Task: estimate the MACE-MPA-0+D3(BJ) (machine-learned potential) result for In2SeS [P-1, No. 2].
Answer: cell volume V 398.8 Å³, number of formula units Z 4 and volume per atom 24.93 Å³

Q: What does r2SCAN give for CsSr2ReO6 [P21, No. 4]?
A: The volume of the unit cell (Z = 2) is 313.6 Å³.

Q: What does PBEsol give for Li2TiTeO6 [R3, No. 146]?
A: The cell volume V (hexagonal axes, Z = 3) is 321.9 Å³ and the volume per atom is 10.73 Å³.

Q: What does MACE-MPA-0 (machine-learned potential) give for potassium gallium hydride (KGaH4) [F-43m, No. 216]?
A: The volume of the conventional unit cell is 406.6 Å³ and the number of atoms in the cell is 24.

Q: What does HSE06 give for Cu2InAlSe4 [I-42m, No. 121]?
A: The unit cell volume is 372.9 Å³ and the number of formula units Z is 2.

Q: What does SevenNet-l3i5+D3(BJ) (machine-learned potential) give for cubic aluminum nitride [F-43m, No. 216]?
A: The cell volume V (8 atoms) is 83.59 Å³.

Q: What does r2SCAN give for CrZr31N32 [Pm-3m]?
A: The unit cell volume (Z = 1) is 766.7 Å³.

Q: What does SOGGA give for Rh4Co5 [I4/mmm, No. 139]?
A: The cell volume is 211.9 Å³ and the number of formula units Z is 2.

Q: What does r²SCAN+D3(BJ)-ATM give for VSnO4 [I41md]?
A: The unit cell volume is 261.6 Å³, the number of formula units Z is 4 and the volume per atom is 10.90 Å³.

Task: estimate the MACE-MPA-0+D3(BJ) (machine-learned potential) result for GeSi2O6 [C222].
Answer: volume of the conventional unit cell (Z = 2) 263.6 Å³

Task: estimate the r²SCAN+rVV10 result for Cs12Br13 [P2/m].
Answer: conventional cell volume (Z = 2) 2051 Å³

Q: What does PBE give for Fe2VSi [Fm-3m, No. 225]?
A: The conventional cell volume (Z = 4) is 178.7 Å³.

Task: estimate the r2SCAN result for Mg2Si2AsP3 [C2, No. 5].
Answer: unit cell volume 343.2 Å³ and number of formula units Z 2

Task: estimate the PET-OMat-S (machine-learned potential) result for AgNaCu2Se2 [P-3m1].
Answer: volume of the unit cell (6 atoms) 115.4 Å³

Q: What does PET-MAD-S 1.6 (machine-learned potential) give for Zr5Nb [Pmmm, No. 47]?
A: The cell volume (Z = 1) is 135.5 Å³.

Q: What does PBE give for La3Bi [Pm-3m, No. 221]?
A: The cell volume (Z = 1) is 131.0 Å³ and the volume per atom is 32.75 Å³.

Task: estimate the r²SCAN+SOC result for BaAuZn2Si [I4mm].
Answer: unit cell volume (Z = 2) 213.1 Å³

Q: What does LAK give for cubic lead titanate?
A: The unit cell volume (5 atoms) is 62.64 Å³ and the volume per atom is 12.53 Å³.

Task: estimate the SevenNet-l3i5 (machine-learned potential) result for Ir5Ni3Ge4 [Pmm2, No. 25] (remark: doubtful: it relaxed to a cell whose proportions differ from the given one's by over 8%).
Answer: cell volume V 166.5 Å³ and number of formula units Z 1

Task: estimate the PBE result for WC-type niobium nitride.
Answer: unit-cell volume (2 atoms) 21.89 Å³

Q: What does r2SCAN give for KNaTiO3 [C2/c, No. 15]?
A: The cell volume V is 341.5 Å³, the number of formula units Z is 4 and the volume per atom is 14.23 Å³.

Task: estimate the r2SCAN result for Fe2Ni13Te [P4/mmm, No. 123].
Answer: volume of the unit cell 180.6 Å³, number of formula units Z 1 and volume per atom 11.29 Å³

Q: What does LDA give for calcium nitride hydride (Ca2NH) [R-3m, No. 166]?
A: The conventional cell volume (hexagonal axes, 12 atoms) is 179.2 Å³.

Q: What does r²SCAN+rVV10 give for BiMnRhSe4 [P21/m, No. 11]?
A: The volume of the conventional unit cell (14 atoms) is 339.1 Å³.

Task: estimate the WC result for half-Heusler AuCaBi.
Answer: cell volume V (Z = 4) 321.8 Å³

Task: estimate the r²SCAN+U+rVV10 result for copper pyrovanadate (Cu2V2O7) [P-1, No. 2].
Answer: volume of the conventional unit cell 280.1 Å³, number of atoms in the cell 22 and volume per atom 12.73 Å³

Task: estimate the r2SCAN result for Ta6WRh [I4/mmm, No. 139].
Answer: conventional cell volume (Z = 2) 273.9 Å³

Task: estimate the PET-OMAD-S+D3(BJ) (machine-learned potential) result for K2Al2SSe3 [P3m1, No. 156].
Answer: cell volume 205.9 Å³ and number of atoms in the cell 8

Task: estimate the PET-OMAD-S (machine-learned potential) result for LaYSc2Au4Al4 [C2/m, No. 12].
Answer: unit cell volume (24 atoms) 481.7 Å³

Task: estimate the r2SCAN result for Ba2CuNiO4 [C2/m, No. 12].
Answer: volume of the conventional unit cell 254.4 Å³, number of atoms in the cell 16 and volume per atom 15.90 Å³

Task: estimate the r2SCAN result for Mo2Cr [P-3m1, No. 164].
Answer: cell volume 43.01 Å³, number of atoms in the cell 3 and volume per atom 14.34 Å³

Task: estimate the r2SCAN result for Na4Ru(NO2)6·H2O [C2/c].
Answer: volume of the conventional unit cell 1222 Å³, number of atoms in the cell 104 and volume per atom 11.75 Å³